DFT results

Ga4AlAs5 (space group I-4)
functional: DFT (LDA)
unit-cell volume (20 atoms): 444.8 Å³
volume per atom: 22.24 Å³

tetragonal Na₂HgO₂ (space group I4/mmm, no. 139)
functional: r2SCANh
unit cell volume: 151.8 Å³
number of formula units Z: 2

cubic ruthenium(VIII) oxide
functional: r2SCAN+D3(BJ)
cell volume V (Z = 8): 581.0 Å³

normal spinel copper(II) gallate
functional: r2SCAN+D3(BJ)-ATM
remark: doubtful: the cell's symmetry or starting geometry may have kept it from a lower structure
unit cell volume (56 atoms): 572.8 Å³

LaTiTaO6 (space group C2)
functional: DFT-r2SCAN
unit cell volume: 474.8 Å³
number of atoms in the cell: 36
volume per atom: 13.19 Å³

orthorhombic bismuth indate (BiInO₃) (space group Cmc2₁, no. 36)
functional: DFT-r2SCAN
volume of the conventional unit cell: 279.0 Å³
number of formula units Z: 4

orthorhombic Tl₂Cd₃Te₄ (space group Ibam, no. 72)
functional: r2SCAN+rVV10
cell volume V: 1203 Å³
number of formula units Z: 4
volume per atom: 33.43 Å³

MgAs2 (space group I4122)
functional: SG4
volume of the unit cell (12 atoms): 280.8 Å³

trigonal Hg₂Zn₆S₅Se₃ (space group P3m1, no. 156)
functional: DFT-r2SCAN
unit cell volume: 355.5 Å³
number of formula units Z: 1
volume per atom: 22.22 Å³

TaRhZn2 (space group P4mm)
functional: DFT-r2SCAN
unit cell volume (4 atoms): 59.04 Å³

L10 AuCu (space group P4/mmm)
functional: DFT (LDA)
volume of the unit cell: 27.56 Å³
number of atoms in the cell: 2
volume per atom: 13.78 Å³

trigonal Ca₂PtTe₂Cl₄ (space group P3̄m1, no. 164)
functional: vdW-DF3-opt2
cell volume: 247.9 Å³
number of atoms in the cell: 9

tetragonal Ti₄NiCd₂ (space group I4/mmm, no. 139)
functional: DFT-r2SCAN
unit cell volume: 238.1 Å³
number of formula units Z: 2

NiAs-type IrSn
functional: DFT-PBE
unit cell volume (Z = 2): 80.29 Å³
volume per atom: 20.07 Å³

trigonal V₂S₂SeTe (space group P3m1, no. 156)
functional: PBE+D3(BJ)
unit cell volume: 227.0 Å³
number of formula units Z: 2

orthorhombic lead(II) sulfide (PbS) (space group Pnma, no. 62)
functional: r2SCAN+rVV10
cell volume: 209.6 Å³
number of formula units Z: 4

tetragonal TlCaF₃ (space group P4/nmm, no. 129)
functional: DFT-HSE06
cell volume V: 182.6 Å³
number of atoms in the cell: 10

tetragonal PrNi₉Si₂ (space group I4₁/amd, no. 141)
functional: DFT-r2SCAN
unit cell volume (Z = 4): 586.1 Å³

orthorhombic Cd₂HgSTe₂ (space group Imm2, no. 44)
functional: DFT-PBEsol
volume of the conventional unit cell (Z = 2): 371.2 Å³

tetragonal AuPb₂ (space group I4/mcm, no. 140)
functional: DFT-r2SCAN
volume of the unit cell (Z = 4): 314.4 Å³
volume per atom: 26.20 Å³

Ta2VAu2 (space group I4/mmm)
functional: DFT-r2SCAN
unit-cell volume (Z = 2): 166.7 Å³
volume per atom: 16.67 Å³

cubic YRhTe (space group F4̄3m, no. 216)
functional: DFT-r2SCAN
unit cell volume (12 atoms): 275.1 Å³

orthorhombic Hf₂SnO₆ (space group Pca2₁, no. 29)
functional: DFT-r2SCAN
conventional cell volume: 436.7 Å³
number of formula units Z: 4

orthorhombic Cd₃ZnTeSe₃ (space group Amm2, no. 38)
functional: DFT-r2SCAN
volume of the conventional unit cell: 460.4 Å³
number of atoms in the cell: 16

ScAgTe2 (space group P3m1)
functional: DFT-HSE06
conventional cell volume (Z = 1): 117.3 Å³

cubic YPdAu₄ (space group F4̄3m, no. 216)
functional: r2SCAN+SOC
unit cell volume: 454.5 Å³
number of formula units Z: 4

tetragonal ScSiGeNbO₈ (space group I4̄m2, no. 119)
functional: DFT-r2SCAN
volume of the conventional unit cell (Z = 2): 259.4 Å³
volume per atom: 10.81 Å³

scheelite-type sodium perrhenate
functional: optB86b-vdW
conventional cell volume: 333.6 Å³
number of formula units Z: 4

tetragonal HfRu₂Si₂ (space group I4/mmm, no. 139)
functional: DFT-r2SCAN
conventional cell volume (10 atoms): 153.3 Å³

trigonal ZrTiMn₄ (space group P3̄m1, no. 164)
functional: CHGNet 0.3.0 (machine-learned potential)
conventional cell volume: 162.4 Å³
number of formula units Z: 2

orthorhombic RbLiThSe₃ (space group Cmcm, no. 63)
functional: r2SCAN+rVV10
conventional cell volume (Z = 4): 704.6 Å³

orthorhombic BaCaCu₃O₅ (space group Cmmm, no. 65)
functional: DFT-r2SCAN
unit cell volume: 532.8 Å³
number of formula units Z: 4